Simulation summary

MnCr₂O₈ [P-3] | r²SCAN+U | unit cell volume (11 atoms): 148.5 Å³
GeVFeO₄ [P2₁2₁2₁] | PBE+U | cell volume (Z = 4): 339.1 Å³
Zr₂V₃Si₄ [P2₁/c] | DFT (r2SCAN) | unit cell volume: 267.7 Å³ | number of atoms in the cell: 18 | volume per atom: 14.87 Å³
AgInTe2 [I-42d] | PET-MAD-S 1.6 (machine-learned potential) | unit-cell volume (16 atoms): 544.6 Å³
ordered Ge₀.₅SiSn₀.₅C [Imm2] | DFT-PBE | unit cell volume (12 atoms): 185.6 Å³ | volume per atom: 15.46 Å³
AgAl₁₂O₁₈ [P2/m] | DFT (r2SCAN) | unit-cell volume (Z = 1): 338.8 Å³
Sc₅Bi₄Te [I4/m] | DFT-PBEsol | volume of the conventional unit cell: 516.8 Å³ | number of atoms in the cell: 20
ordered In₀.₅GaAl₀.₅NP [Pm] | PET-MAD-S 1.6 (machine-learned potential) | unit cell volume: 131.1 Å³ | number of atoms in the cell: 8
WMoIrCo [Pmmm] | HISS | volume of the unit cell (Z = 1): 54.24 Å³
BaPtWO6 [P312] | r²SCAN0+SOC | conventional cell volume: 136.0 Å³ | number of atoms in the cell: 9
Ba₄Al₃Si₅ [P-6m2] | DFT (r2SCAN) | volume of the unit cell (Z = 1): 325.0 Å³
Cu₃Pt [Pm-3m] | EAM (force field) | unit cell volume: 47.19 Å³ | number of formula units Z: 1 | volume per atom: 11.80 Å³
ordered In₀.₄Ga₀.₄Al₀.₂Sb [C222] | hybrid DFT (HSE06) | unit cell volume: 1253 Å³ | number of atoms in the cell: 40
SrAg₄P₂ [R-3m] | DFT (r2SCAN) | unit cell volume (hexagonal axes): 417.3 Å³ | number of atoms in the cell: 21 | volume per atom: 19.87 Å³
CoTiRhSe₄ [Cm] | DFT (r2SCAN) | cell volume V (Z = 2): 261.8 Å³
Y2CoRhGa [Imm2] | DFT (r2SCAN) | unit cell volume: 192.8 Å³ | number of formula units Z: 2 | volume per atom: 19.28 Å³
ordered CdS₀.₂Te₀.₈ [R3m] | MACE-MPA-0 (machine-learned potential) | cell volume V (hexagonal axes, 30 atoms): 1039 Å³
SrBiCuS₃ [Cmcm] | DFT (r2SCAN) | unit cell volume (24 atoms): 545.0 Å³ | volume per atom: 22.71 Å³
germanium monosulfide [P2₁3] | PET-MAD-S 1.6 (machine-learned potential) | volume of the conventional unit cell (Z = 4): 185.1 Å³
BaCoNiAs₂ [I-4m2] | SevenNet-0 (machine-learned potential) | unit cell volume (10 atoms): 201.7 Å³ | volume per atom: 20.17 Å³
ordered In₀.₅Al₀.₅Sb [P3m1] | DFT (r2SCAN) | volume of the unit cell: 129.0 Å³ | number of atoms in the cell: 4 | volume per atom: 32.26 Å³
PtVO₄ [I4₁md] | r²SCAN+U | unit cell volume: 248.6 Å³ | number of formula units Z: 4
CuPtSe2 [P42/mmc] | r²SCAN+rVV10 | volume of the unit cell: 165.0 Å³ | number of atoms in the cell: 8
CoPdNi₆ [P-6m2] | PET-OMat-S (machine-learned potential) | conventional cell volume: 91.57 Å³ | number of formula units Z: 1
MgCdCuZn₃O₆ [P3] | r²SCAN+D3(BJ) | volume of the unit cell: 147.4 Å³ | number of formula units Z: 1
Sn5S4Te [R-3m] | DFT-PBEsol | unit-cell volume (hexagonal axes): 749.9 Å³ | number of atoms in the cell: 30
hcp lutetium | revPBE | unit cell volume (2 atoms): 60.18 Å³
TlHgF₃ [Cmcm] | hybrid DFT (HSE06) | unit-cell volume: 372.6 Å³ | number of formula units Z: 4
Nb4CN [Cmmm] | DFT (r2SCAN) | conventional cell volume (12 atoms): 167.6 Å³ | volume per atom: 13.97 Å³
In₅AlSb₆ [R3] | DFT-PBEsol | cell volume V (hexagonal axes): 1210 Å³ | number of atoms in the cell: 36
KFeSi₂O₆ [P1] | r²SCAN+U | unit cell volume: 324.0 Å³ | number of atoms in the cell: 20
arsenic [Cmmm] | DFT-PBE | volume of the unit cell (4 atoms): 86.88 Å³